When AgPt2Ni in R3m is calculated with r2SCAN, the ε_1 at 633 nm is -10 and the absorptive part ε_2 of the complex permittivity for 633 nm light is 16.
When PtBi2O4 in P4/ncc is calculated with r2SCAN, the ε_1 at 633 nm is 6.7 and the absorptive part ε_2 of the complex permittivity for 633 nm light is 1.1.
We ran r2SCAN on Ru4V3Ge in R-3m and found that its ε_1 at 633 nm is 10 and its absorptive part ε_2 of the complex permittivity for 633 nm light is 45.
We ran r2SCAN on La3In4Ga2 in C2/m and found that its ε_1 at 633 nm is 4.8 and its absorptive part ε_2 of the complex permittivity for 633 nm light is 17.
When Au6Mg12Ba in R-3m is calculated with r2SCAN, the ε_1 at 633 nm is -16 and the absorptive part ε_2 of the complex permittivity for 633 nm light is 18.
We ran r2SCAN on In2PdRhLa in P4/nmm and found that its ε_1 at 633 nm is -5.5 and its absorptive part ε_2 of the complex permittivity for 633 nm light is 15.
We ran r²SCAN+rVV10 on GaPtSrBa in R3m and found that its ε_1 at 633 nm is -5.7 and its absorptive part ε_2 of the complex permittivity for 633 nm light is 7.3.
We ran r2SCAN on Sn3Mg2 in Imma and found that its ε_1 at 633 nm is -23 and its absorptive part ε_2 of the complex permittivity for 633 nm light is 6.1.
We ran r2SCAN on Ga8Rh3Sr3 in Immm and found that its ε_1 at 633 nm is -1.7 and its absorptive part ε_2 of the complex permittivity for 633 nm light is 18.
When PtPdZr2 in Pmn2_1 is calculated with r2SCAN, the ε_1 at 633 nm is 0.09 and the absorptive part ε_2 of the complex permittivity for 633 nm light is 21.
When Cr2YSi2 in I4/mmm is calculated with r2SCAN, the ε_1 at 633 nm is 12 and the absorptive part ε_2 of the complex permittivity for 633 nm light is 28.
When Hg3YCs2F12 in R-3m is calculated with r2SCAN, the ε_1 at 633 nm is 2.1 and the absorptive part ε_2 of the complex permittivity for 633 nm light is 0.12.
We ran r2SCAN on BaSrIrO4 in I4mm and found that its ε_1 at 633 nm is 4.8 and its absorptive part ε_2 of the complex permittivity for 633 nm light is 0.66.
We ran r2SCAN on Zn3Au12Ag in P4/mmm and found that its ε_1 at 633 nm is -13 and its absorptive part ε_2 of the complex permittivity for 633 nm light is 4.5.
We ran r2SCAN on Ni4LaSb2 in P4_2/mnm and found that its ε_1 at 633 nm is -0.41 and its absorptive part ε_2 of the complex permittivity for 633 nm light is 16.
When Co2MnHf8 in C2/m is calculated with r2SCAN, the ε_1 at 633 nm is 8.1 and the absorptive part ε_2 of the complex permittivity for 633 nm light is 27.
When Zr4SiTe5 in C2/m is calculated with r²SCAN+rVV10, the ε_1 at 633 nm is 3.6 and the absorptive part ε_2 of the complex permittivity for 633 nm light is 14.
We ran r2SCAN on SrAg2InGa in Imm2 and found that its ε_1 at 633 nm is -5.8 and its absorptive part ε_2 of the complex permittivity for 633 nm light is 19.
When PtIrCa4 in C2/c is calculated with r2SCAN, the ε_1 at 633 nm is -2.3 and the absorptive part ε_2 of the complex permittivity for 633 nm light is 12.
We ran r2SCAN on Al5Rh6Si in Immm and found that its ε_1 at 633 nm is 0.00 and its absorptive part ε_2 of the complex permittivity for 633 nm light is 12.
We ran r2SCAN on Al2PtSr in Cmcm and found that its ε_1 at 633 nm is -5.4 and its absorptive part ε_2 of the complex permittivity for 633 nm light is 11.
When AlTi2B6 in P6/mmm is calculated with r2SCAN, the ε_1 at 633 nm is 3.5 and the absorptive part ε_2 of the complex permittivity for 633 nm light is 22.
We ran r2SCAN on RuO2 in P42/mnm and found that its ε_1 at 633 nm is -0.76 and its absorptive part ε_2 of the complex permittivity for 633 nm light is 10.
When Sr3Au4Al4 in Immm is calculated with r2SCAN, the ε_1 at 633 nm is -4.2 and the absorptive part ε_2 of the complex permittivity for 633 nm light is 13.